Simulation summary

We ran MACE-MPA-0 (machine-learned potential) on GaInS3 [R-3, #148] and found that its unit cell volume (hexagonal axes) is 620.0 Å³ and its number of atoms in the cell is 30.
When Cs2F6Ge [P-3m1, #164] is calculated with DFT-r2SCAN, the volume of the unit cell (Z = 1) is 162.8 Å³ and the volume per atom is 18.09 Å³.
When Fe7Mn [I4/mmm, #139] is calculated with DFT-r2SCAN (remark: doubtful), the unit-cell volume is 194.8 Å³, the number of formula units Z is 2 and the volume per atom is 12.17 Å³.
When Cu3S4Sb [P-43m, #215] is calculated with revTPSS, the unit cell volume (8 atoms) is 155.7 Å³ and the volume per atom is 19.46 Å³.
We ran DFT (LDA) on SnCdO2 [P4/nmm] and found that its cell volume (Z = 2) is 151.8 Å³ and its volume per atom is 18.97 Å³.
We ran PET-MAD-S 1.6 (machine-learned potential) on Al2PSbZr4 [Pm, #6] and found that its conventional cell volume is 156.8 Å³, its number of atoms in the cell is 8 and its volume per atom is 19.60 Å³.
When NiSb2Y [P4/nmm, #129] is calculated with r2SCAN+rVV10, the volume of the conventional unit cell (Z = 2) is 175.5 Å³.
We ran DFT-PBEsol on CNZr4 [Cmmm, #65] and found that its volume of the conventional unit cell is 194.2 Å³ and its number of formula units Z is 2.